Simulation summary

* SrMg$_2$Zn$_2$ (100) surface [I4/mmm], 8.8 Å thin film: HSE06 work function 3.29 eV
* LaCuGe2 [Cmcm]: r2SCAN London penetration depth without defects in r2SCAN, with any correction for spin-orbit coupling 65 nm, coherence length without defects in r2SCAN, with any correction for spin-orbit coupling 2780 nm, product of λ and the phonons' mean square energy in r2SCAN, with any correction for spin-orbit coupling 84 meV², logarithmic mean energy of the phonons that couple in r2SCAN, with any correction for spin-orbit coupling 11.7 meV